cubic HfO<sub>2</sub>(111) on top of cubic BP(110)
functional: r²SCAN+rVV10 with HSE06 band edges
valence band offset ΔE<sub>v</sub> (positive if lower in the substrate): -2.84 eV
conduction band offset ΔE<sub>c</sub> (positive if lower in the substrate): 0.65 eV

trigonal MgI<sub>2</sub>(01-11) on top of tetragonal Tb<sub>2</sub>O<sub>2</sub>Te(101)
functional: r²SCAN+rVV10 with HSE06 band edges
remark: 4f levels left out
valence band offset ΔE<sub>v</sub> (positive if lower in the substrate): -1.47 eV
conduction band offset ΔE<sub>c</sub> (positive if lower in the substrate): 0.901 eV

orthorhombic Ca<sub>2</sub>Ga<sub>2</sub>O<sub>5</sub>(010) on top of orthorhombic MgTi<sub>2</sub>O<sub>5</sub>(001)
functional: r²SCAN+rVV10 with HSE06 band edges
valence band offset ΔE<sub>v</sub> (positive if lower in the substrate): 0.56 eV
conduction band offset ΔE<sub>c</sub> (positive if lower in the substrate): 0.11 eV

Pm-3m KMgF3(100) on I4/mmm Sr2ZnN2(001)
functional: r²SCAN+rVV10 with HSE06 band edges
valence band offset ΔE<sub>v</sub> (positive if lower in the substrate): -5.87 eV
conduction band offset ΔE<sub>c</sub> (positive if lower in the substrate): 2.30 eV

tetragonal CdSiAs<sub>2</sub>(101) on top of half-Heusler TaRuSb(110)
functional: r²SCAN+rVV10 with HSE06 band edges
valence band offset ΔE<sub>v</sub> (positive if lower in the substrate): -0.19 eV
conduction band offset ΔE<sub>c</sub> (positive if lower in the substrate): 0.01 eV

F-43m BeTe(110) on P-4m2 Ga2AsP(100) [zincblende (110)]
functional: DFT-HSE06
remark: not checked against measurements
valence band offset ΔE<sub>v</sub> (positive if lower in the substrate): 0.07 eV
conduction band offset ΔE<sub>c</sub> (positive if lower in the substrate): 0.68 eV

cubic Gd<sub>2</sub>O<sub>3</sub>(110) on top of rock-salt MgO(100)
functional: r²SCAN+rVV10 with HSE06 band edges
remark: 4f levels left out
valence band offset ΔE<sub>v</sub> (positive if lower in the substrate): 0.10 eV
conduction band offset ΔE<sub>c</sub> (positive if lower in the substrate): -1.20 eV

I-42d AgAlS2(101) on Pm-3m LaAlO3(110)
functional: r²SCAN+rVV10 with HSE06 band edges
valence band offset ΔE<sub>v</sub> (positive if lower in the substrate): 1.86 eV
conduction band offset ΔE<sub>c</sub> (positive if lower in the substrate): 0.18 eV

orthorhombic Ba<sub>2</sub>ZnAs<sub>2</sub>(010) on top of monoclinic MgWO<sub>4</sub>(010)
functional: r²SCAN+rVV10 with HSE06 band edges
valence band offset ΔE<sub>v</sub> (positive if lower in the substrate): 4.19 eV
conduction band offset ΔE<sub>c</sub> (positive if lower in the substrate): 0.498 eV

cubic NaCl(100) on top of tetragonal Cu<sub>2</sub>ZnGeSe<sub>4</sub>(001)
functional: r²SCAN+rVV10 with HSE06 band edges
valence band offset ΔE<sub>v</sub> (positive if lower in the substrate): -3.16 eV
conduction band offset ΔE<sub>c</sub> (positive if lower in the substrate): 2.73 eV

cubic Sc<sub>4</sub>C<sub>3</sub>(100) on top of scheelite-type ZrGeO<sub>4</sub>(001)
functional: r²SCAN+rVV10 with HSE06 band edges
valence band offset ΔE<sub>v</sub> (positive if lower in the substrate): 5.44 eV
conduction band offset ΔE<sub>c</sub> (positive if lower in the substrate): 0.591 eV

trigonal MgI<sub>2</sub>(0001) on top of orthorhombic KCuO<sub>2</sub>(010), lattice match 2
functional: r²SCAN+rVV10 with HSE06 band edges
valence band offset ΔE<sub>v</sub> (positive if lower in the substrate): -2.17 eV
conduction band offset ΔE<sub>c</sub> (positive if lower in the substrate): -0.977 eV

rhombohedral Ga<sub>2</sub>O<sub>3</sub>(0001) on top of antifluorite Li<sub>2</sub>O(111)
functional: r²SCAN+rVV10 with HSE06 band edges
valence band offset ΔE<sub>v</sub> (positive if lower in the substrate): -0.01 eV
conduction band offset ΔE<sub>c</sub> (positive if lower in the substrate): -2.05 eV

P41212 SiO2(001) on Fm-3m PbF2(111)
functional: r²SCAN+rVV10 with HSE06 band edges
valence band offset ΔE<sub>v</sub> (positive if lower in the substrate): -1.26 eV

tetragonal Sr<sub>3</sub>Ti<sub>2</sub>O<sub>7</sub>(001) on top of rhombohedral SbI<sub>3</sub>(01-12)
functional: r²SCAN+rVV10 with HSE06 band edges
valence band offset ΔE<sub>v</sub> (positive if lower in the substrate): 0.93 eV
conduction band offset ΔE<sub>c</sub> (positive if lower in the substrate): 2.19 eV

trigonal Tm<sub>2</sub>O<sub>2</sub>S(01-11) on top of orthorhombic Y<sub>3</sub>GaO<sub>6</sub>(110)
functional: r²SCAN+rVV10 with HSE06 band edges
remark: 4f levels left out
valence band offset ΔE<sub>v</sub> (positive if lower in the substrate): 1.59 eV
conduction band offset ΔE<sub>c</sub> (positive if lower in the substrate): 0.286 eV

rhombohedral CaCN<sub>2</sub>(01-12) on top of cubic PbTe(110)
functional: r²SCAN+rVV10 with HSE06 band edges
valence band offset ΔE<sub>v</sub> (positive if lower in the substrate): -1.23 eV

trigonal CaZn<sub>2</sub>P<sub>2</sub>(0001) on top of cubic BAs(111)B
functional: r²SCAN+rVV10 with HSE06 band edges
valence band offset ΔE<sub>v</sub> (positive if lower in the substrate): -0.436 eV
conduction band offset ΔE<sub>c</sub> (positive if lower in the substrate): -0.693 eV

tetragonal AgInSe<sub>2</sub>(110) on top of cubic InAs(110)
functional: r²SCAN+rVV10
remark: not checked against measurements
valence band offset ΔE<sub>v</sub> (positive if lower in the substrate): -0.28 eV
conduction band offset ΔE<sub>c</sub> (positive if lower in the substrate): 0.03 eV

Pm-3m Na3OCl(110) on Pnma La2TiO5(001)
functional: r²SCAN+rVV10 with HSE06 band edges
valence band offset ΔE<sub>v</sub> (positive if lower in the substrate): 1.12 eV
conduction band offset ΔE<sub>c</sub> (positive if lower in the substrate): -0.31 eV

perovskite GdGaO<sub>3</sub>(100) on top of orthorhombic BaNb<sub>2</sub>O<sub>6</sub>(010)
functional: r²SCAN+rVV10 with HSE06 band edges
remark: 4f levels left out
valence band offset ΔE<sub>v</sub> (positive if lower in the substrate): 0.21 eV
conduction band offset ΔE<sub>c</sub> (positive if lower in the substrate): 1.69 eV

cubic PbSe(110) on top of cubic GaN(110)
functional: r²SCAN+rVV10 with HSE06 band edges
valence band offset ΔE<sub>v</sub> (positive if lower in the substrate): 1.55 eV

P-4m2 InGaSb2(112) [zincblende (110)] on I-42d CdSnAs2(110), fit 2
functional: r²SCAN+rVV10 with HSE06 band edges
remark: not checked against measurements
valence band offset ΔE<sub>v</sub> (positive if lower in the substrate): 0.57 eV
conduction band offset ΔE<sub>c</sub> (positive if lower in the substrate): 0.49 eV

tetragonal InGaP<sub>2</sub>(100) [zincblende (110)] on top of tetragonal ZnGeAs<sub>2</sub>(110)
functional: r²SCAN+rVV10
remark: not checked against measurements
valence band offset ΔE<sub>v</sub> (positive if lower in the substrate): -0.42 eV
conduction band offset ΔE<sub>c</sub> (positive if lower in the substrate): 0.36 eV

monoclinic ZnV<sub>2</sub>O<sub>6</sub>(001) on top of trigonal SiO<sub>2</sub>(01-11)
functional: r²SCAN+rVV10 with HSE06 band edges
valence band offset ΔE<sub>v</sub> (positive if lower in the substrate): 1.09 eV
conduction band offset ΔE<sub>c</sub> (positive if lower in the substrate): -3.19 eV

tetragonal AgInS<sub>2</sub>(110) on top of cubic GaAs(110)
functional: DFT-HSE06
remark: not checked against measurements
valence band offset ΔE<sub>v</sub> (positive if lower in the substrate): -0.91 eV
conduction band offset ΔE<sub>c</sub> (positive if lower in the substrate): -0.79 eV

cubic CdTe(111)B on top of orthorhombic BaI<sub>2</sub>(001)
functional: r²SCAN+rVV10 with HSE06 band edges
valence band offset ΔE<sub>v</sub> (positive if lower in the substrate): 1.68 eV
conduction band offset ΔE<sub>c</sub> (positive if lower in the substrate): -0.930 eV

hexagonal MoTe<sub>2</sub>(0001) on top of orthorhombic ThS<sub>2</sub>(100)
functional: r²SCAN+rVV10 with HSE06 band edges
valence band offset ΔE<sub>v</sub> (positive if lower in the substrate): 1.41 eV
conduction band offset ΔE<sub>c</sub> (positive if lower in the substrate): 0.967 eV

cubic GaAs(110) on top of sulvanite-type Cu<sub>3</sub>VSe<sub>4</sub>(110)
functional: r²SCAN+rVV10 with HSE06 band edges
valence band offset ΔE<sub>v</sub> (positive if lower in the substrate): 0.169 eV
conduction band offset ΔE<sub>c</sub> (positive if lower in the substrate): -0.222 eV

Pm-3m BaSnO3(100) on Pm-3m UO3(100)
functional: r²SCAN+rVV10 with HSE06 band edges
valence band offset ΔE<sub>v</sub> (positive if lower in the substrate): -1.04 eV
conduction band offset ΔE<sub>c</sub> (positive if lower in the substrate): -0.790 eV

hexagonal InN(10-10) on top of orthorhombic Pb<sub>3</sub>O<sub>4</sub>(110)
functional: r²SCAN+rVV10 with HSE06 band edges
valence band offset ΔE<sub>v</sub> (positive if lower in the substrate): 0.11 eV
conduction band offset ΔE<sub>c</sub> (positive if lower in the substrate): -0.94 eV

Fd-3m MgAl2O4(110) on P4mm BaTiO3(110)
functional: r²SCAN+rVV10 with HSE06 band edges
valence band offset ΔE<sub>v</sub> (positive if lower in the substrate): -0.53 eV
conduction band offset ΔE<sub>c</sub> (positive if lower in the substrate): 3.45 eV